Computed values

With SevenNet-0 (machine-learned potential), we obtain for Sr2CaZr3O9 (Cmmm, no. 65) a lowest optical phonon at the zone centre (negative if imaginary) of -155.4 cm⁻¹.
With DFT (PBEsol), we obtain for cubic KTaO3 a lowest optical phonon at the zone centre (negative if imaginary) of 76.69 cm⁻¹.
Calculations on CaF2 (Fm-3m, no. 225) (+1% [001] uniaxial strain) with DFT (PBEsol) yield a lowest optical phonon at the zone centre (negative if imaginary) of 250.2 cm⁻¹, a mean lattice thermal conductivity at 300 K of 8.999 W/(m K), a lattice thermal conductivity across the c axis at 300 K of 8.923 W/(m K), a lattice thermal conductivity along the c axis at 300 K of 9.152 W/(m K) and a mean lattice thermal conductivity at 300 K with a single isotope of each element of 9.041 W/(m K). As measured, unstrained CaF2 (Fm-3m) has a thermal conductivity of 9.5 W/(m K) (298 K). As measured, unstrained CaF2 (cubic, Fm-3m) has a thermal conductivity of 10 W/(m K). As measured, unstrained CaF2 (fluorite, Fm-3m) has a thermal conductivity of 9.7 W/(m K) (300 K).
Calculations on ZrSi2N3 (P-3m1) with DFT (PBEsol) yield a lowest optical phonon at the zone centre (negative if imaginary) of 114.7 cm⁻¹.
With DFT (PBEsol), we obtain for WC-type NbN a lowest optical phonon at the zone centre (negative if imaginary) of 525.8 cm⁻¹.
Calculations on CrB-type NbB (+1% [010] uniaxial strain) with SevenNet-0 (machine-learned potential) yield a lowest optical phonon at the zone centre (negative if imaginary) of 130.5 cm⁻¹.
With PET-OMAD-S (machine-learned potential), we obtain for Hf3Si3N8 (P-6, no. 174) a lowest optical phonon at the zone centre (negative if imaginary) of -30.08 cm⁻¹.
With DFT (PBEsol), we obtain for B2 AuZn (Pm-3m) (+0.5% uniaxial strain along [111]) a lowest optical phonon at the zone centre (negative if imaginary) of 139.1 cm⁻¹.
Calculations on CaZn2N2 (P-3m1, no. 164) with DFT (PBEsol) yield a lowest optical phonon at the zone centre (negative if imaginary) of 152.2 cm⁻¹, a mean lattice thermal conductivity at 300 K of 9.439 W/(m K), a lattice thermal conductivity across the c axis at 300 K of 10.11 W/(m K), a lattice thermal conductivity along the c axis at 300 K of 8.107 W/(m K) and a mean lattice thermal conductivity at 300 K with a single isotope of each element of 9.706 W/(m K).
With PET-OMat-S (machine-learned potential), we obtain for AlBP2 (P-4m2) (-2.25% biaxial strain in the (110) plane) a lowest optical phonon at the zone centre (negative if imaginary) of 190.1 cm⁻¹.
Calculations on InAlN2 (P3m1) (-2% biaxial strain in the (0001) plane) with PET-OMat-S (machine-learned potential) yield a lowest optical phonon at the zone centre (negative if imaginary) of 142.1 cm⁻¹.
Calculations on RbN3 (P4/mmm, no. 123) with DFT (LDA) yield a lowest optical phonon at the zone centre (negative if imaginary) of 126.9 cm⁻¹.
With PET-OMat-S (machine-learned potential), we obtain for HfNiGe (F-43m, no. 216) a lowest optical phonon at the zone centre (negative if imaginary) of 191.5 cm⁻¹.
With PBE+D3(BJ), we obtain for B2 MgAg (+4.5% biaxial strain in (001), no Poisson relaxation) a lowest optical phonon at the zone centre (negative if imaginary) of 180.8 cm⁻¹.
With DFT (PBEsol), we obtain for NbTiCN (P3m1) a lowest optical phonon at the zone centre (negative if imaginary) of 160.8 cm⁻¹, a resistivity from phonons at 300 K (in the basal plane) of 60.40 μΩ cm, a resistivity from phonons at 300 K (along c) of 106.6 μΩ cm, an electron-phonon coupling constant λ of 0.932 and an electrons' mean free path at 300 K of 1.664 nm.
With DFT (PBEsol), we obtain for TiMoGe (P3m1) a lowest optical phonon at the zone centre (negative if imaginary) of 139.2 cm⁻¹.